Formula  Space group  Case  Method  Result
Nb3Ru4Ni  I4/mmm  -  PET-OMat-S (machine-learned potential)  volume 15 A^3/atom
Eu2BiS4  Pnma, No. 62  -  r2SCAN  Vzz(Bi) -13.3 ×10²¹ V/m²; bismuth electric field gradient (EFG) asymmetry parameter 0.51; magnitude of e²qQ/h at the Bi site 136 MHz; highest NQR transition frequency for Bi 22.2 MHz
BaSi6ON8  Imm2  C on N's site, site 4d at 0 0.31 0.81  HSE06  (0/-) CTL above the VBM 1.66 eV; (0/-) CTL below the CBM 3.96 eV
LaBiO2Te  I4mm, No. 107  (100) surface, film thickness 8.1 Å  HSE03  theoretical band-gap energy 1.9 eV